First-principles data

Crystal & Symmetry & Functional & Distance to the convex hull [meV/atom] & Cohesive energy [eV atom⁻¹] & ρ [g/cc] & Spin-orbit-corrected formation energy per atom [eV atom⁻¹] \\
\hline
Rb2Ce2PaSe6 & C2/m & r2SCAN+rVV10 & 24 & 4.94 & 4.97 & -1.896 \\